Calculated properties

Crystal; Symmetry; Case; Theory; Remark; Result
Ti3NiRh2GaAl2; #38; -; DFT (r2SCAN); -; "imaginary part of the dielectric constant due to interband transitions at 3 eV 21; imaginary part of the dielectric constant due to interband transitions at 5 eV 10"
PaRuIn; #12; -; DFT (r2SCAN); -; "Pa 6d projected DOS at the Fermi level (states/eV per Pa atom) 0.37; Pa 5f projected DOS at the Fermi level (states/eV per Pa atom) 0.84; Ru 4d projected DOS at the Fermi level (states/eV per Ru atom) 0.21; In 5s projected DOS at the Fermi level (states/eV per In atom) 0.019; In 5p projected DOS at the Fermi level (states/eV per In atom) 0.24"
amorphous Al0.4O0.6; -; oxygen-site vacancy (V_O), averaged over sites; hybrid DFT (HSE06); "this method failed its lab check; a learned potential made the glass"; "Anderson effective correlation energy U for the +1 charge state -1.07 eV; Anderson effective correlation energy U for the 0 charge state 2.31 eV; Anderson effective correlation energy U for the -1 charge state -0.67 eV"
VPd3Pt; #63; -; DFT (r2SCAN); -; "closest Pd–Pt contact distance 2.70 angstrom; closest V–Pd contact distance 2.72 angstrom"
Cs2RbYF6; #225; -; DFT (r2SCAN); -; "hull distance 11 meV/atom; cohesion energy 4.72 eV atom⁻¹; density ρ 4.09 g/cm³"
Sr3VPO8; #160; at a pressure of 5 GPa; HSE06+BSE; -; "binding energy Eb of the lowest-energy direct exciton 2.010 eV; lowest optically allowed excitonic transition energy 4.260 eV; index of refraction n at a wavelength of 589 nm accounting for electron-hole attraction 1.901"
HgInPSe; #160; calculated at 300 K; r2SCAN+rVV10; -; "third-order anharmonic force in classically sampled thermal configurations as a percent of the harmonic force 21; Γ_4ph as a percentage of Γ_total for heat-carrying phonons 35; off-diagonal contribution to lattice thermal conductivity in percent 3"
Mo2IrPd; Pmm2; -; DFT (r2SCAN); -; "wavelength of the reflectance dip 740 nm; reflectance at the dip 57 %"